Calculated properties

When Bi2MgMnO6 in P21/c, #14 is calculated with r²SCAN+U shifted to the HSE06 gap, the n(0) is 2.56, the ion-clamped dielectric constant is 6.55, the refractive index at 589 nm is 2.72, the Δn(λ → ∞) is 0.071, the optical birefringence at 589 nm is 0.091 and the direct optical absorption onset E_onset at 1 μm⁻¹ is 2.77 eV.

When Ti4C2ON in R-3m is calculated with DFT-r2SCAN, the bulk modulus is 257 GPa.

When MgSn2 in Fddd, #70 is calculated with DFT-r2SCAN, the L* (CIELAB colour) is 92, the a* coordinate in CIELAB color space is 0.00, the colour coordinate b* is -2 and the colour coordinate C* (CIELAB) is 2.

When Rb4Cd2PbGe in Amm2, #38 is calculated with r²SCAN shifted to the HSE06 gap, the theoretical optical absorption onset relative to Eg is 0.35 eV, the direct optical absorption onset E_onset at 10 μm⁻¹ is 1.60 eV, the direct absorption coefficient at 589 nm is 49 per μm and the photovoltaic efficiency limit of a 0.5 μm film from direct optical transitions is 11.1 %.

We ran r²SCAN with HSE06 band edges on a Zn monovacancy in α-BaZn2As2 in Pnma, #62 (Wyckoff 4c, x = 0.1, y = 0.25, z = 0.05, in the chemical potential limit that most favors the defect) and found that its E_form (EF at midgap) is 0.22 eV.

When Ba3Mg in P4/mmm is calculated with DFT-r2SCAN, the dNN(Ba–Mg) is 3.77 angstrom and the NN Ba–Ba separation is 4.19 angstrom.

When Y2Pt3AgSi4 in P-4m2, #115 is calculated with DFT-r2SCAN, the formation energy from the elements is -0.99 eV per atom.

When C7H9BrClNO4 in P-1 is calculated with r²SCAN+rVV10, the theoretical Eg (direct) is 4.39 eV.

When KYFeCl6 in C2, #5 is calculated with r²SCAN+U+rVV10, the volume per atom is 28.3 Å³ per atom.

We ran DFT-r2SCAN on PdAuCu2In8 in I4/mmm, #139 (remark: doubtful: the k-mesh, or the interpolation on it, may be too coarse) and found that its unit-cell parameter a is 6.390 angstrom and its unit-cell edge length c is 12.77 angstrom.

We ran DFT-r2SCAN on Re2CoOs in Cmcm, #63 and found that its net magnetization is 0.00 μB/atom.

We ran DFT-r2SCAN on HfNi4P2 in P42/mnm, #136 and found that its frequency of the highest phonon mode is 418 cm⁻¹, its average phonon wavenumber is 226 cm⁻¹, its TD derived from the average phonon frequency is 433 K, its largest gap in the vibrational density of states (VDOS) is 39 cm⁻¹, its zero-point vibrational energy is 42.0 meV/atom and its heat capacity per unit mass at constant volume and 298 K is 0.328 J/(g K).

When a (1 0 0)-oriented surface of Pt2Pd8Bi in C2/m, #12 (film thickness 13.8 Å) is calculated with DFT (LDA) (remark: doubtful: it includes the strain energy of another functional's geometry), the surface energy per unit area is 2.56 J m⁻².

We ran r²SCAN+rVV10 on BaLuCuSe3 in Cmcm, #63 and found that its size of the Lu NMR quadrupolar coupling CQ is 231 MHz, its highest NQR transition frequency for Lu is 49.1 MHz, its Cu-site Vzz is -0.93 ×10²¹ V/m², its asymmetry parameter of the electric field gradient at Cu is 0.80, its size of the Cu NMR quadrupolar coupling CQ is 4.96 MHz and its highest NQR transition frequency for Cu is 2.73 MHz.

When NaZnAs in P4/nmm, #129 is calculated with r²SCAN with spin–orbit coupling, the magnitude of the valence-band spin splitting is 0.00 meV, the linear-in-k valence-band spin-splitting parameter is 0.00 eV Å, the CB spin splitting is 0.00 meV and the k-linear conduction-band spin-splitting coefficient is 0.00 eV Å.

When NaSn(CO3)(PO4) in P21/m, #11 is calculated with DFT-r2SCAN, the average electron effective mass is 0.70 m0.

We ran r²SCAN+rVV10 on SrMg2N2 in P-3m1, #164 and found that its ρ is 3.83 g/cm3, its energy above the convex hull of competing phases is -42 meV/atom and its atomisation energy per atom is 3.96 eV per atom.

When CsCu2NbTe4 in Pna21, #33 is calculated with r²SCAN+rVV10 shifted to the HSE06 gap, the refractive index for 589 nm light polarised parallel to the a-axis is 3.62, the refractive index n along [010] at λ = 589 nm is 3.57 and the refractive index n in the crystallographic c direction at λ = 589 nm is 3.77.

When Ca2MnNi3Ge4 in P-4m2, #115 is calculated with DFT-r2SCAN, the density of electronic states at εF is 0.48 per eV per atom.

When MoReSe4 in P21/m, #11 is calculated with r²SCAN+D3(BJ), the average Se-site bond length (3 nearest neighbors) is 2.545 angstrom.

When the Ga–Si complex (Ga_In–Si_In) in cubic indium oxide is calculated with DFT-HSE06, the total spin moment for q = +2 is 1 Bohr magnetons and the total spin moment for q = +1 is 0 Bohr magnetons.

When WRu in Pm-3m, #221 is calculated with SCAN, the volume per atom is 14.6 Å³ per atom.

When SrPdCu4 in P-6m2 is calculated with optB88-vdW (remark: doubtful: it includes the strain energy of another functional's geometry), the formation energy from the elements is -0.26 eV per atom.

When NbCu2 in I4/mmm (on the lattice of NbPt2) is calculated with PET-OMat-S (machine-learned potential), the softest optical mode frequency at q = 0 (negative if unstable) is 127.7 cm⁻¹.

When In4BSb5 in R3m, #160 is calculated with SevenNet-0 (machine-learned potential), the shear modulus (VRH average) is 8.85 GPa, the E_VRH is 24.56 GPa, the elastic tensor component C11 is 45.05 GPa, the elastic tensor component C12 is 31.12 GPa, the elastic tensor component C13 is 29.28 GPa and the elastic tensor component C33 is 57.63 GPa.

When Ag4OSe in P4mm, #99 is calculated with DFT (LDA) (remark: doubtful: it relaxed to a cell whose proportions differ from the given one's by over 8%), the volume per atom is 19.0 Å³ per atom.

We ran r²SCAN+rVV10 on tetragonal Ga2AsP(112) [zincblende (110)] on top of tetragonal ZnSnP2(110), fit 3 (remark: not checked against measurements) and found that its VBM of Ga2AsP relative to ZnSnP2 is 0.09 eV and its CBM of Ga2AsP relative to ZnSnP2 is 0.19 eV.

When Ba2Ir2Ge2B in C2/m, #12 is calculated with DFT-r2SCAN, the Ba 5p PDOS per atom integrated over occupied states is 6.0, the occupied Ba 5p band centre relative to EF is -13.77 eV, the Ir 5d PDOS per atom integrated over occupied states is 8.0, the occupied Ir 5d band centre relative to EF is -3.37 eV, the Ge 4s PDOS per atom integrated over occupied states is 1.6 and the occupied Ge 4s band centre relative to EF is -8.73 eV.

When Mg3Zn3S2Te4 in P1, #1 is calculated with DFT-PBEsol, the formation energy from the elements is -0.72 eV per atom.

When Rb3CuMg2Br9 in C2/m, #12 is calculated with r²SCAN+rVV10 shifted to the HSE06 gap, the n(0) is 1.97, the ion-clamped dielectric constant is 3.88, the refractive index at 589 nm is 2.13, the Δn(λ → ∞) is 0.106, the optical birefringence at 589 nm is 0.781 and the direct optical absorption onset E_onset at 1 μm⁻¹ is 1.55 eV.

We ran DFT-HSE06 on IrBiS in P213 and found that its theoretical direct band gap is 1.819 eV and its orientationally averaged effective hole mass (harmonic average) is 0.362 m0.

We ran HSE06 with spin–orbit coupling on alpha-tin monosulfide in Pnma, #62 and found that its intrinsic S at 600 K is -368 uV/K and its intrinsic S at 900 K is -258 uV/K.